Formula; Symmetry; Theory; Result
cubic Ag3In; Fm-3m; r²SCAN; "cell volume V 294.2 Å³; number of atoms in the cell 16; volume per atom 18.39 Å³"
Ti2Ga2N; R-3m; r²SCAN; volume of the unit cell (hexagonal axes, Z = 3) 211.6 Å³
cubic perovskite lead hafnate; -; CHGNet 0.3.0 (machine-learned potential); volume of the conventional unit cell (5 atoms) 71.68 Å³
monoclinic HfZrS4; P2/m; PBE+D3(BJ); unit cell volume (6 atoms) 130.0 Å³
orthorhombic Nb2SnS; Imm2; PBEsol; unit cell volume (Z = 2) 143.8 Å³
monoclinic PdNbO4; P2_1/c; r²SCAN; "unit cell volume 282.5 Å³; number of formula units Z 4; volume per atom 11.77 Å³"
monoclinic Ni3In4; C2/m; MACE-MPA-0 (machine-learned potential); unit-cell volume (14 atoms) 259.5 Å³
orthorhombic Ag2CdGeS2Se2; Fmm2; MACE-MPA-0+D3(BJ) (machine-learned potential); "unit cell volume (Z = 4) 782.2 Å³; volume per atom 24.44 Å³"
tetragonal LaCu2Ga2; I4/mmm; HSE06; "unit cell volume 187.4 Å³; number of atoms in the cell 10; volume per atom 18.74 Å³"
monoclinic Mo2ReS3Se3; Cm; PBE+D3(BJ); volume of the unit cell (Z = 2) 328.3 Å³
tetragonal CrMoNi8; P4/m; BEEF-vdW; "volume of the conventional unit cell 114.3 Å³; number of formula units Z 1; volume per atom 11.43 Å³"
Ba2CuAu4Ga3; P-4m2; r²SCAN; unit-cell volume (Z = 1) 224.8 Å³
rhombohedral Mg2ZnBN3; R3m; r²SCAN+rVV10; "unit-cell volume (hexagonal axes) 251.6 Å³; number of formula units Z 3"
cubic V6PS; Pm-3; r²SCAN; "unit-cell volume (8 atoms) 96.32 Å³; volume per atom 12.04 Å³"
C7H5BrSe2; P21; r²SCAN+D3(BJ); "unit cell volume 426.0 Å³; number of atoms in the cell 30"
monoclinic Li3V5O8; C2/m; r²SCAN+U; "unit cell volume 294.1 Å³; number of atoms in the cell 32; volume per atom 9.190 Å³"